Simulation summary

Q: What does MS0 give for a (112̄0) slab of SrCaNiZn intermetallic [R3m] (film thickness 8.3 Å) (remark: doubtful: it includes the strain energy of another functional's geometry)?
A: The γ_surf is 0.71 J/m^2.

Task: estimate the r2SCAN with HSE06 band edges result for an interstitial Li atom in γ-silicon nitride (growth conditions giving the lowest defect formation energy) (remark: further charges may be stable).
Answer: formation energy (E_F = E_g/2) 4.44 eV

Q: What does r2SCAN+U+rVV10 give for the potassium thallium chromium chloride K₂TlCrCl₈ [P2/m]?
A: The electron effective mass m* is 1.20 m₀.

Task: estimate the r2SCAN result for Ag2Al2Te3S [C2].
Answer: formation energy -0.53 eV/atom

Task: estimate the r2SCAN result for Zn₆S₂TeSe₃ [P1] (-0.75% uniaxial deformation along [001]).
Answer: volume 22.4 Å3/atom

Task: estimate the r2SCAN+rVV10 result for EuKGeS₄ [P2₁].
Answer: Eu 5d partial density of states at the Fermi level per eV per Eu atom 0.043, Eu 4f partial density of states at the Fermi level per eV per Eu atom 1.35, Ge 4s partial density of states at the Fermi level per eV per Ge atom 0.002, Ge 4p partial density of states at the Fermi level per eV per Ge atom 0.006 and S 3p partial density of states at the Fermi level per eV per S atom 0.23

Q: What does r2SCAN give for MnFe5 [Cmmm]?
A: The imaginary dielectric function ε_2 (interband only) at 0.5 eV is 52, the imaginary dielectric function ε_2 (interband only) at 0.75 eV is 38, the imaginary dielectric function ε_2 (interband only) at 1 eV is 21, the imaginary dielectric function ε_2 (interband only) at 1.25 eV is 16, the imaginary dielectric function ε_2 (interband only) at 1.5 eV is 14 and the imaginary dielectric function ε_2 (interband only) at 2 eV is 15.

Task: estimate the r2SCAN+rVV10 result for a neutral S-site vacancy in CdS (cadmium sulphide) [P6₃mc] (sulfur-rich environment, lattice site 2b: x/a = 1/3, y/b = 2/3, z/c = 0.44).
Answer: E_form 2.98 eV

Task: estimate the HSE06 result for the yttrium aluminum sulfide YAlS₃ [Pnma].
Answer: calculated bandgap 2.97 eV

Task: estimate the r2SCAN result for Si substituting for N (next to 2 Ga and 4 Sc) in ordered Sc₀.₇₅Ga₀.₂₅N [Cmmm] (with 12.5% silicon).
Answer: calculated maximum bandgap in the neighbourhood of the Fermi energy 0.461 eV and calculated ε(lowest unoccupied) − ε(highest occupied) 0.000 eV

Task: estimate the r2SCAN result for Hf3Zr4P8 [C2/m].
Answer: formation energy -1.37 eV/atom

Task: estimate the r2SCAN result for the (10-11) surface of 2H-CuAlO2 [P63/mmc] (ending in half a plane of Al over O, from the bulk band edges).
Answer: surface ionization potential 4.10 eV

Task: estimate the HSE06 result for Si substituting for Zr complexed with an O interstitial in monoclinic zirconium dioxide [P2₁/c].
Answer: metastable (-/0) acceptor level above the valence band 2.80 eV, metastable (-/0) acceptor level below the conduction band 2.41 eV, metastable (2-/-) double acceptor level above the valence band 2.00 eV and metastable (2-/-) double acceptor level below the conduction band 3.21 eV

Task: estimate the r2SCAN result for La₅Ir₃Ga₂ intermetallic [I2₁3].
Answer: elastic stiffness constant C11 114 GPa, elastic stiffness constant C12 60.6 GPa and elastic stiffness constant C44 18.8 GPa

Task: estimate the r2SCAN+rVV10 result for Sr₈P₅Te [I4̄].
Answer: density of states at the Fermi level with spin-orbit coupling 0.58 per eV per atom

Q: What does r2SCAN give for Ti6CuGa [P-4m2] (remark: the magnetic order is undecided)?
A: The largest atomic magnetic moment is 0.66 μB, the saturation magnetization is 0.01 T and the absolute DOS spin polarization at E_F is 4 %.

Task: estimate the r2SCAN result for BaZnF₄ (barium zinc fluoride) [Cmc2₁].
Answer: maximum longitudinal piezoelectric stress coefficient 0.68 C/m², maximum longitudinal piezoelectric strain constant 12.5 pC/N, highest piezoelectric d constant for shear deformation 23.7 pC/N, abs(d_h) 7.6 pC/N, effective g_33 along the optimum direction 132 mV m/N and highest thickness coupling coefficient k_t² 5.9 %

Task: estimate the AFQMC on cohesion (with the RPA's size correction) result for TlInSe₂ (thallium indium diselenide) [R3̄m].
Answer: cohesive energy from auxiliary-field quantum Monte Carlo 3.19 eV/atom and relative correlation contribution to the cohesive energy 51.5 %

Q: What does r2SCAN give for P substituting for Ti in melt-quenched amorphous O₀.₆₆₆₇Ti₀.₃₃₃₃ (site-averaged, E_F at the VBM, relative to black P and ω-Ti) (remark: the same calculation in HSE06 failed its lab check; a learned potential made the glass)?
A: The formation energy for q = +1 is 0.94 eV, the formation energy for q = 0 is 3.72 eV and the formation energy for q = -1 is 6.68 eV.

Q: What does PBEsol+SOC give for PtCo₂Cu₃ intermetallic [P6̄m2]?
A: The magnetization M is 0.57 μB/atom.

Q: What does r2SCAN give for Zr2N [P42/mnm] (on the lattice of Ti2N)?
A: The mean NN distance is 2.040 angstrom and the avg. NN distance at the Zr site (3 neighbors) is 2.076 angstrom.

Task: estimate the r2SCAN result for ScFeRh2 [P4/mmm].
Answer: electric field gradient (EFG) V_zz at rhodium nuclei -7.71 ×10²¹ V/m² and η of the EFG at Rh 0.08

Q: What does r2SCAN give for the lanthanum platinum arsenide La₃Pt₄As₂ [C2/m]?
A: The reflectivity at 450 nm is 40 %, the reflectivity at 550 nm is 45 %, the reflectivity at 633 nm is 49 % and the reflectivity at 650 nm is 50 %.

Task: estimate the r2SCAN+rVV10 result for the barium strontium magnesium arsenide BaSrMgAs₂ [Cmc2₁].
Answer: occupation n_5p per Ba atom 6.0, occupied Ba 5p band centre relative to the VBM -13.19 eV, occupation n_4s per As atom 1.8, occupied As 4s band centre relative to the VBM -9.41 eV, occupation n_4p per As atom 5.0 and occupied As 4p band centre relative to the VBM -1.32 eV

Task: estimate the r2SCAN result for the strontium rhodium palladium boride SrRhPd₂B [P4/mmm] (remark: metallic, and in good metals electrons carry most of the heat).
Answer: bulk/shear modulus ratio 3.27, v_l 4.66 km/s, transverse elastic wave velocity v_t 2.17 km/s, average speed of sound 2.45 km/s, Debye temperature (Θ_D) 289 K and minimum lattice contribution to the thermal conductivity 0.79 W m⁻¹ K⁻¹

Q: What does r2SCAN+rVV10 give for a film of Ag₂O (110) [Pn3̄m] on SiO₂ (011̄1) [P3₂21]?
A: The work of separation is 1.60 J/m^2, the shortest distance across the interface is 1.61 angstrom and the interfacial dipole shift is -1.34 eV.

Task: estimate the r2SCAN+rVV10 result for a random alloy of Cd0.743Zn0.257Se [F-43m].
Answer: ΔE_mix 8.2 meV per atom, regular-solution coefficient of the mixing energy 0.085 eV per shared site, density 5.57 g/cc and excess volume relative to Vegard's law -0.2 %

Task: estimate the vdW-DF3-opt2 result for PbFeO₄B [Pnma].
Answer: calculated bandgap 0.24 eV

Task: estimate the r2SCAN result for V2Co2Ni5 [P-1].
Answer: volume 11.0 Å3/atom

Q: What does r2SCAN + spin-orbit coupling give for negative charge carriers (e⁻) in Ba₅P₂O₂ [Ima2]?
A: The absolute Seebeck coefficient S(T = 600 K) at doping level N = 1e+18 cm⁻³ is -498 μV K⁻¹, the absolute Seebeck coefficient S(T = 600 K) at doping level N = 1e+19 cm⁻³ is -305 μV K⁻¹, the absolute Seebeck coefficient S(T = 600 K) at doping level N = 1e+20 cm⁻³ is -150 μV K⁻¹ and the absolute Seebeck coefficient S(T = 600 K) at doping level N = 1e+21 cm⁻³ is -69 μV K⁻¹.

Task: estimate the r2SCAN result for Ag2Cr3TaS8 [R-3m].
Answer: first-order pressure coefficient of the electronic gap -15.4 meV/GPa, calculated change in band gap per unit volumetric strain 1.33 eV, calculated volume deformation potential of the minimum direct band gap 1.33 eV, relative change in magnetic moment per unit volumetric strain, (dM/M)/(dV/V) 0.44 and bulk modulus under hydrostatic loading 86.1 GPa

Q: What does r2SCAN give for TiOF (titanium(III) oxyfluoride) [P2₁/c] (remark: the magnetic order is undecided)?
A: The largest atomic magnetic moment is 0.68 μB, the saturation magnetization is 0.34 T, the absolute DOS spin polarization at E_F is 100 % and the energetic preference for ferromagnetism over the lowest-lying alternative ordering is 2 meV per magnetic atom.